Calculated properties

formula & space group & method & result \\
\hline
cubic Mn$_{2}$SiO$_{4}$ (dimanganese silicate) & Fd-3m, no. 227 & r²SCAN+U & unit cell volume 586.3 Å³; number of formula units Z 8 \\
tetragonal Cs$_{2}$PbCl$_{5}$Br & I4mm, no. 107 & PET-MAD-S 1.6 (machine-learned potential) & unit cell volume 602.5 Å³; number of formula units Z 2 \\
Mo & Fm-3m & r2SCAN & unit cell volume (4 atoms) 63.63 Å³ \\
monoclinic CSi$_{4}$ & C2, no. 5 & PET-OMat-S (machine-learned potential) & unit cell volume (20 atoms) 312.9 Å³ \\
monoclinic Li$_{2}$InAlSe$_{2}$S$_{2}$ & C2, no. 5 & r²SCAN50 & unit cell volume 354.1 Å³; number of formula units Z 2 \\
Tb2Mo2C3 & C2/m & r2SCAN & unit cell volume 209.0 Å³; number of atoms in the cell 14; volume per atom 14.93 Å³ \\
1T-hafnium(IV) selenide & P-3m1, no. 164 & PET-OMAD-S+D3(BJ) (machine-learned potential) & unit cell volume (3 atoms) 67.55 Å³; volume per atom 22.52 Å³ \\
orthorhombic KH$_{3}$Se$_{2}$O$_{6}$ (potassium trihydrogen selenite) & Pbcn, no. 60 & B3LYP & unit cell volume (48 atoms) 718.6 Å³; volume per atom 14.97 Å³ \\
triclinic AlGaNAs & P1, no. 1 & PET-OMAD-S (machine-learned potential) & unit cell volume (16 atoms) 260.5 Å³; volume per atom 16.28 Å³ \\
monoclinic LiSi$_{2}$P$_{5}$ & C2/m, no. 12 & r²SCAN+rVV10 & unit cell volume 649.9 Å³; number of atoms in the cell 32 \\
tetragonal Nb$_{4}$TiN$_{5}$ & I4/mmm, no. 139 & r²SCAN+D3(BJ) & unit cell volume 207.8 Å³; number of formula units Z 2 \\
tetragonal ordered Ga$_{0.5}$Al$_{0.5}$Sb & P-4m2, no. 115 & PBE & unit cell volume (4 atoms) 121.6 Å³ \\
Nb$_{6}$Co$_{16}$Si$_{7}$ G phase & - & PBE & unit cell volume 1401 Å³; number of formula units Z 4; volume per atom 12.08 Å³ \\
NaSrSbCl6 & P312 & HSE06 & unit cell volume (9 atoms) 272.9 Å³ \\
tetragonal Mn$_{3}$Co$_{4}$Pb & I4/mmm, no. 139 & PET-OMat-S (machine-learned potential) & unit cell volume (Z = 2) 203.8 Å³; volume per atom 12.74 Å³ \\
orthorhombic W$_{3}$ReO$_{12}$ & Amm2, no. 38 & PBE & unit cell volume 450.7 Å³; number of formula units Z 2 \\